Computed values

Mn1 Ru1 (Amm2) by PET-OMat-S (machine-learned potential) → cell volume (Z = 2) 49.09 Å³
Br1 Cl1 (P2_1/c) by LDA → cell volume 211.3 Å³, number of atoms in the cell 8, volume per atom 26.41 Å³
Al2 Ga3 In1 Sb6 (P3m1) by SevenNet-0 (machine-learned potential) → cell volume 374.4 Å³, number of atoms in the cell 12
Ga1 O3 V1 (Cmcm) by PBEsol (remark: not the ground state) → unit cell volume 199.7 Å³, number of atoms in the cell 20
PbHg6As2S2F6 (P3m1) by r²SCAN → conventional cell volume (17 atoms) 441.0 Å³
ordered In0.4Al0.6As (R3m) by PBEsol → unit-cell volume (hexagonal axes) 748.1 Å³, number of atoms in the cell 30, volume per atom 24.94 Å³
Cd5 Mg1 S3 Se3 (P3m1) by SevenNet-0 (machine-learned potential) → volume of the conventional unit cell 330.6 Å³, number of atoms in the cell 12
ErCl3 (C2/m) by BLYP (remark: it relaxed far from the starting structure) → cell volume V (Z = 4) 946.6 Å³
Mo3 V1 (P4/mmm) by WC → unit cell volume (Z = 1) 59.07 Å³
Ba4 Pb1 Se5 (I4) by r²SCAN+rVV10 → unit cell volume 697.2 Å³, number of formula units Z 2
Co1 I1 Te1 (P2_1/m) by rev-vdW-DF2 → cell volume (6 atoms) 151.7 Å³
O4 Se1 Zn1 (I-4) by r²SCAN → volume of the conventional unit cell (Z = 2) 200.6 Å³
NiAs-type ZrTe by PBEsol → unit-cell volume (Z = 2) 92.76 Å³, volume per atom 23.19 Å³
BaGdMn4O7 (Cmc21) by PBE+U → unit cell volume 803.4 Å³, number of formula units Z 4, volume per atom 15.45 Å³
Ba3 Ga2 Ge2 (Immm) by r²SCAN → volume of the unit cell 437.1 Å³, number of formula units Z 2, volume per atom 31.22 Å³
Co2 Cu3 La1 (P6/mmm) by PBE → volume of the unit cell 90.18 Å³, number of atoms in the cell 6
Ni6 Pt2 Zr1 (Immm) by SevenNet-0 (machine-learned potential) → unit cell volume (18 atoms) 233.0 Å³, volume per atom 12.94 Å³
C2 Nb2 Ta1 (R-3m) by r²SCAN+SOC → unit cell volume (hexagonal axes, Z = 3) 193.3 Å³
monoclinic Gd2O3 (C2/m) by MACE-MPA-0 (machine-learned potential) → unit cell volume 442.8 Å³, number of atoms in the cell 30, volume per atom 14.76 Å³
triclinic rubrene (C42H28) by rVV10 (remark: doubtful: the cell isn't fully relaxed) → cell volume V 654.1 Å³, number of formula units Z 1, volume per atom 9.344 Å³
O3 Pb4 S1 (P-43m) by LDA → unit cell volume 186.7 Å³, number of formula units Z 1
Ba2 O1 (P4/nmm) by PBEsol+D3(BJ) → unit cell volume 219.9 Å³, number of atoms in the cell 6
Ga1 H1 Si1 Sr1 (P3m1) by PBE → unit-cell volume 76.08 Å³, number of formula units Z 1
Se1 Te3 W2 (P-1) by r²SCAN+rVV10 → cell volume V 304.4 Å³, number of formula units Z 2
Hf2Co3Al (R-3m) by MS-B86bl → volume of the conventional unit cell (hexagonal axes) 248.7 Å³, number of atoms in the cell 18
Nb (Im-3m) by RPBE → volume of the conventional unit cell (2 atoms) 36.89 Å³
Au1 Ba2 Ge1 Rh1 (P4/nmm) by r²SCAN → cell volume V 312.2 Å³, number of formula units Z 2
ScSbSe3 (P21/m) by rVV10 → unit cell volume 271.2 Å³, number of formula units Z 2
B1 LaAs by rVV10 → cell volume V (Z = 4) 242.0 Å³
HgZrPd (P4/nmm) by PBEsol → volume of the unit cell (6 atoms) 113.9 Å³, volume per atom 18.99 Å³
Ag2AuZn3 (R-3m) by PBEsol → unit cell volume (hexagonal axes, 18 atoms) 279.9 Å³, volume per atom 15.55 Å³
Bi1 Ga1 O3 (P2_1/c) by SevenNet-0 (machine-learned potential) → unit cell volume 300.1 Å³, number of formula units Z 4